DFT results

r2SCAN meta-GGA run on In₃Ga₂AlP₆ (space group Pm, no. 6), at 1.5 gigapascals finished: calculated lowest direct bandgap = 1.658 eV
r2SCAN meta-GGA run on CaMg₂Te₃ (space group Immm, no. 71) finished: calculated lowest direct bandgap = 2.238 eV
HSE12 run on Ca₂PbSnO₆, (010)-oriented film, around 12 Å in thickness, indices relative to the ordered structure's axes finished: calculated lowest direct bandgap = 2.653 eV
DD-PBE0 run on C₅H₄O₃ (space group P2₁/c, no. 14), at 8 gigapascals finished: calculated lowest direct bandgap = 5.478 eV
HISS+SOC run on Rb₃RhH₆ (space group Fm3̄m, no. 225), under uniaxial strain of -1.6% in the [110] direction finished: calculated lowest direct bandgap = 5.163 eV
GW (G0W0@HSE06) run on rhombohedral Al₄C₃ (space group R3̄m, no. 166), under uniaxial strain of +1% in the [112̄0] direction finished: calculated lowest direct bandgap = 3.007 eV
DFT (PBEsol) run on layered LiNbO₂, under uniaxial strain of +1.5% in the [11̄00] direction finished: calculated lowest direct bandgap = 1.501 eV
r²SCANh run on ZnScAlSSe₃ (space group P1, no. 1) finished: calculated lowest direct bandgap = 3.400 eV
SCAN+rVV10 run on NbS3-I (space group P-1) finished: calculated lowest direct bandgap = 0.845 eV; vs measured: NbS3 (type II, P21/m): band gap = 0.38 eV (Peierls gap 2Δ of the charge-density-wave state)
HSE06 hybrid DFT run on Lu2Cu2S2TeSe (space group Cm) finished: calculated lowest direct bandgap = 1.877 eV
AM05 run on Mg₅ZnS₂Te₄ (space group P3m1, no. 156) finished: calculated lowest direct bandgap = 1.694 eV
DFT (PBEsol) run on CuGa₂PS₂ (space group I4̄m2, no. 119) finished: calculated lowest direct bandgap = 0.420 eV